Calculated properties

r2SCAN predicts that MgAgZn3 in P21/m has a dNN(Zn–Zn) of 2.49 Å, a minimum Ag–Zn interatomic distance of 2.61 Å and a minimum Mg–Zn interatomic distance of 2.74 Å.
r2SCAN gives PtAlO4 in I41md a minimum Al–O interatomic distance of 1.86 Å and a minimum Pt–O interatomic distance of 1.94 Å.
r2SCAN+U gives TlCeBr4 in C2/c a minimum Ce–Br interatomic distance of 2.84 Å and a minimum Tl–Br interatomic distance of 3.27 Å.
r2SCAN predicts that benitoite-type KCdP3O9 has a minimum P–O interatomic distance of 1.49 Å, a minimum Cd–O interatomic distance of 2.28 Å and a minimum K–O interatomic distance of 2.77 Å.
r2SCAN predicts that Sr2ZnGe2O7 melilite has a minimum Ge–O interatomic distance of 1.72 Å, a minimum Zn–O interatomic distance of 1.95 Å and a minimum Sr–O interatomic distance of 2.57 Å.
r2SCAN+rVV10 gives Sr2Cu2NpSe5 in C2/m a minimum Cu–Se interatomic distance of 2.43 Å, a minimum Np–Se interatomic distance of 2.81 Å and a minimum Sr–Se interatomic distance of 3.06 Å.
r2SCAN predicts that Sc4NiCu2Ga in R-3m has a minimum Sc–Ni interatomic distance of 2.69 Å, a minimum Sc–Cu interatomic distance of 2.75 Å and a minimum Sc–Ga interatomic distance of 2.85 Å.
r2SCAN predicts that SrPtSn in P-62m has a minimum Pt–Sn interatomic distance of 2.87 Å and a minimum Sr–Pt interatomic distance of 3.15 Å.
r2SCAN gives Sc3Mo2Ge4 in Pnma a dNN(Ge–Ge) of 2.51 Å, a minimum Mo–Ge interatomic distance of 2.55 Å and a minimum Sc–Ge interatomic distance of 2.69 Å.
r2SCAN predicts that Ta5Nb2 in I4/mmm has a dNN(Nb–Nb) of 2.85 Å, a minimum Ta–Nb interatomic distance of 2.86 Å and a dNN(Ta–Ta) of 2.86 Å.
r2SCAN gives RhGa12Al6 in P-1 a minimum Rh–Al interatomic distance of 2.50 Å, a minimum Rh–Ga interatomic distance of 2.54 Å, a dNN(Ga–Ga) of 2.59 Å and a minimum Ga–Al interatomic distance of 2.67 Å.
r2SCAN predicts that FeTi6N4 in Cmcm has a minimum Ti–N interatomic distance of 2.05 Å and a minimum Fe–Ti interatomic distance of 2.36 Å.
r2SCAN gives SrAgF6 in P-1 a minimum Ag–F interatomic distance of 1.92 Å and a minimum Sr–F interatomic distance of 2.59 Å.
r2SCAN+U+rVV10 gives TlCrBr4 in C2/c a minimum Cr–Br interatomic distance of 2.47 Å and a minimum Tl–Br interatomic distance of 3.21 Å.
r2SCAN+U gives NaTaVO5 in C2/c a minimum V–O interatomic distance of 1.78 Å, a minimum Ta–O interatomic distance of 1.95 Å and a minimum Na–O interatomic distance of 2.34 Å.
r2SCAN gives Zr3RhAl3Si2 in P-62m a minimum Rh–Al interatomic distance of 2.55 Å, a minimum Al–Si interatomic distance of 2.57 Å and a minimum Zr–Si interatomic distance of 2.81 Å.
r2SCAN predicts that KAgInF6 in C2 has a minimum In–F interatomic distance of 2.03 Å, a minimum Ag–F interatomic distance of 2.12 Å and a minimum K–F interatomic distance of 2.62 Å.
r2SCAN gives Sr2Pt4SbAs3 in P-4m2 a minimum Pt–As interatomic distance of 2.48 Å, a minimum Pt–Sb interatomic distance of 2.64 Å and a minimum Sr–Pt interatomic distance of 3.33 Å.
r2SCAN predicts that tetragonal SrHfO3 in I4/mcm has a minimum Hf–O interatomic distance of 2.07 Å and a minimum Sr–O interatomic distance of 2.61 Å.
r2SCAN predicts that Ir2Zn2B in P4/mbm has a minimum Ir–B interatomic distance of 2.12 Å and a dNN(Zn–Zn) of 2.48 Å.
r2SCAN predicts that CsNaRuF6 in P312 has a minimum Ru–F interatomic distance of 1.93 Å, a minimum Na–F interatomic distance of 2.30 Å and a minimum Cs–F interatomic distance of 2.99 Å.
r2SCAN predicts that Ba2Ga in Pnma has a minimum Ba–Ga interatomic distance of 3.37 Å.
r2SCAN gives BaPrSn2S6 in Pmc21 a minimum Sn–S interatomic distance of 2.45 Å, a minimum Pr–S interatomic distance of 2.90 Å and a minimum Ba–S interatomic distance of 3.15 Å.
r2SCAN predicts that Cu2InO4 in I41/a has a minimum Cu–O interatomic distance of 1.87 Å and a minimum In–O interatomic distance of 2.25 Å.
r2SCAN+rVV10 predicts that C7H8ClNO in P21/c has a minimum H–N interatomic distance of 1.05 Å, a minimum C–H interatomic distance of 1.08 Å, a minimum C–O interatomic distance of 1.22 Å, a dNN(C–C) of 1.37 Å and a minimum H–Cl interatomic distance of 2.00 Å.
r2SCAN predicts that Sc5Pd4Au in P4/mmm has a minimum Sc–Pd interatomic distance of 2.85 Å and a minimum Sc–Au interatomic distance of 2.92 Å.
r2SCAN gives SrPtUO6 in P-31c a minimum Pt–O interatomic distance of 2.02 Å, a minimum U–O interatomic distance of 2.10 Å and a minimum Sr–O interatomic distance of 2.52 Å.
r2SCAN+rVV10 gives C32H24N2O2 in P-1 a minimum C–H interatomic distance of 1.08 Å, a minimum C–N interatomic distance of 1.32 Å, a minimum C–O interatomic distance of 1.35 Å and a dNN(C–C) of 1.37 Å.
r2SCAN+U predicts that KAgPuBr6 in P-31c has a minimum Pu–Br interatomic distance of 2.78 Å, a minimum Ag–Br interatomic distance of 2.88 Å and a minimum K–Br interatomic distance of 3.28 Å.
r2SCAN gives fluorite-type CoSi2 in Fm-3m a minimum Co–Si interatomic distance of 2.30 Å.
r2SCAN gives SmEuCuS3 in Pnma a minimum Cu–S interatomic distance of 2.32 Å, a minimum Sm–S interatomic distance of 2.76 Å and a minimum Eu–S interatomic distance of 2.97 Å.
r2SCAN gives InAl3(BO3)4 in R32 a minimum B–O interatomic distance of 1.36 Å, a minimum Al–O interatomic distance of 1.88 Å and a minimum In–O interatomic distance of 2.26 Å.